DFT results

Q: What does r2SCAN+rVV10 with HSE06 band edges give for a TmAu (110) (Pm3̄m) contact on ZrSiO₄ (110) (I4₁/amd) (remark: this method failed a lab check: a barrier's change between two metals on one substrate; 4f levels left out)?
A: The n-type barrier height is 1.26 eV and the p-type barrier height is 5.23 eV.